Calculated properties

When the aluminum zirconium telluride AlZrTe [P4/nmm, no. 129] is calculated with r2SCAN+rVV10, the Ep,mid/Ep,max of the three principal plasma energies is 1, the integrated solar absorptance A_sol of an optically flat surface is 52 %, the light transmittance τv of a layer of thickness 10 nm under daylight illumination is 35 %, the localized surface plasmon resonance quality factor −ε1/ε2 at 633 nm is 0.00, the reflectivity at 633 nm is 38 % and the reflectance difference between polarizations at 633 nm is 2 points. When a HfO₂(110) [Fm3̄m]/Ga₂AsP(100) [P4̄m2] [zincblende (110)] junction is calculated with r2SCAN+rVV10, the work of separation (WoS) is 0.874 J m-2, the shortest interfacial contact distance is 1.87 Å and the interface dipole potential step ΔV is -0.738 eV. We ran r2SCAN+rVV10 on Ca₃PCl₃ perovskite and found that its mass-specific isochoric heat capacity at 298 K is 0.634 J/(g K). When the silver chromium hafnium sulfide AgCrHfS₄ [Imma, no. 74] is calculated with hybrid DFT (HSE06), the calculated smallest direct gap is 1.62 eV and the calculated band gap including spin-orbit coupling is 1.61 eV. When TaP₄S₅Cl₅ [P1̄, no. 2] is calculated with r2SCAN+rVV10, the elastic stiffness C11 is 21.9 GPa, the elastic stiffness C12 is 8.7 GPa, the elastic stiffness C13 is 6.6 GPa, the elastic stiffness C22 is 21.6 GPa, the elastic stiffness C23 is 9.4 GPa and the elastic stiffness C33 is 23.8 GPa. When Sc3CoAl3Sn2 [P-62m] is calculated with DFT (r2SCAN), the zz component of the Sn electric-field-gradient tensor in its principal axis system is -10.6 ×10²¹ V/m² and the (Vxx − Vyy)/Vzz at the Sn site is 0.00. We ran r2SCAN+rVV10 on the cadmium indium neptunium chloride CdIn₂NpCl₈ [P2/m, no. 10] and found that its splitting between the top valence band and the next same-spin band is 0.01 eV. We ran DFT (PBEsol) on Al₂BAs₃ [P3m1, no. 156] (under biaxial strain of +2% in the (0001) plane) and found that its ΔE vs. the undeformed cell is 7.895 meV/atom and its average in-plane stress (tensile positive) is 3.129 GPa.